Calculations on MoSi2-type OsAl2 with r2SCAN yield a cell volume per atom of 13.8 Å^3/atom. Calculations on monoclinic LiCo2O4 (C2/c) with r²SCAN+U+rVV10 yield a heat of formation of -1.38 eV/atom. With r²SCAN+U, we obtain for tetragonal KCrF2 (I4/mcm) a cell volume per atom of 17.0 Å^3/atom. With r²SCAN+D4, we obtain for rhombohedral Ag3BiS3 (R3m) a heat of formation of -0.20 eV/atom.